Computed values

cubic Sb2O3 in Fd-3m, No. 227
functional: PET-OMat (a learned potential that was trained on PBE), at its own relaxed structure and not DFT's
conventional cell volume: 1514 Å³
number of atoms in the cell: 80

MgHfIrAl in F-43m
functional: GGA-PBEsol
conventional cell volume: 257.5 Å³
number of formula units Z: 4

Ba2CuWO6 in I4/m
functional: PET-OMat-S (machine-learned potential)
conventional cell volume: 282.5 Å³
number of atoms in the cell: 20

monoclinic AgBO2 in C2/c, No. 15
functional: HSE06+D3
conventional cell volume: 196.4 Å³
number of formula units Z: 4

Sr3Pd3Au in C2/m
functional: r²SCAN
conventional cell volume: 736.4 Å³
number of formula units Z: 4

orthorhombic RuCr3V4 in Pmmm, No. 47
functional: r²SCAN
conventional cell volume (8 atoms): 99.63 Å³

tetragonal Pd4Ba2P2SbAs in I4mm, No. 107
functional: GGA-PBE
conventional cell volume: 457.9 Å³
number of atoms in the cell: 20

orthorhombic Ga2InZnBa in Imm2, No. 44
functional: PBEsol+D3(BJ)
conventional cell volume (Z = 2): 220.7 Å³
volume per atom: 22.07 Å³